Formula; Space group; Functional; Result
Hf3N; P6_322; DFT (r2SCAN); "V_zz at the Hf nucleus -19.4 ×10²¹ V/m²; Hf-site field-gradient asymmetry parameter 0.01; Hf NQCC (absolute value) 1577 MHz; maximum hafnium nuclear quadrupole resonance (NQR) frequency 338 MHz; V_zz at the N nucleus -0.18 ×10²¹ V/m²; N-site field-gradient asymmetry parameter 0.00"
SrMnSbO6; P312; r²SCAN+U; "V_zz at the O nucleus 6.38 ×10²¹ V/m²; O-site field-gradient asymmetry parameter 0.63; O NQCC (absolute value) 3.95 MHz; maximum oxygen nuclear quadrupole resonance (NQR) frequency 1.11 MHz"